r2SCAN gives PdPt5Zn2 (Pbam, #55) a V_zz(Pd) of -2.71 ×10²¹ V/m², a η_Q(Pd) of 0.29, a magnitude of e²qQ/h at the Pd site of 43.2 MHz, a highest-frequency Pd NQR line of 12.7 MHz, a V_zz(Zn) of 0.33 ×10²¹ V/m² and a η_Q(Zn) of 0.48.